Calculated properties

r2SCAN run on monoclinic Cu5Cs3O4 (P2_1/c, monoclinic) finished: average Cs Bader charge = 0.81 e, average Cu Bader charge = 0.46 e, average O Bader charge = -1.18 e
r2SCAN+rVV10 run on triclinic C19H11Cl2CuN3OS2 (P-1, triclinic) finished: average Cl Bader charge = -0.70 e
r2SCAN run on hexagonal tungsten monophosphide (WP) (P-6m2, hexagonal) finished: average W Bader charge = 0.91 e, average P Bader charge = -0.91 e
r2SCAN run on Zr3CoGa (C2/m) finished: average Zr Bader charge = 1.06 e, average Co Bader charge = -1.72 e, average Ga Bader charge = -1.45 e
r2SCAN run on BaSr4Pd2 (Ima2) finished: average Ba Bader charge = 0.81 e, average Sr Bader charge = 0.87 e, average Pd Bader charge = -2.15 e
r2SCAN run on GdCrOS2 (C2/m) finished: average Gd Bader charge = 2.05 e, average Cr Bader charge = 1.48 e, average O Bader charge = -1.33 e, average S Bader charge = -1.11 e
r2SCAN run on hexagonal ZnTi6Se2 (P-62m, hexagonal) finished: average Ti Bader charge = 0.89 e, average Zn Bader charge = -1.88 e, average Se Bader charge = -1.74 e
r2SCAN+rVV10 run on orthorhombic C7H7NO4Se (P2_12_12_1, orthorhombic) finished: average C Bader charge = 0.26 e, average H Bader charge = 0.37 e, average O Bader charge = -1.18 e, average N Bader charge = -1.33 e, average Se Bader charge = 1.67 e
r2SCAN run on tetragonal ZnRh2V (P4/mmm, tetragonal) finished: average V Bader charge = 1.23 e, average Rh Bader charge = -0.79 e, average Zn Bader charge = 0.34 e
r2SCAN run on orthorhombic Fe2RaS3 (Amm2, orthorhombic) finished: average Ra Bader charge = 1.60 e, average Fe Bader charge = 0.89 e, average S Bader charge = -1.12 e
r2SCAN+rVV10 run on tetragonal BiYTe (I4/mmm, tetragonal) finished: average Y Bader charge = 1.78 e, average Bi Bader charge = -0.52 e, average Te Bader charge = -1.26 e
r2SCAN run on AgCuHfSe3 (Cmcm) finished: average Ag Bader charge = 0.49 e, average Cu Bader charge = 0.30 e, average Hf Bader charge = 2.06 e, average Se Bader charge = -0.95 e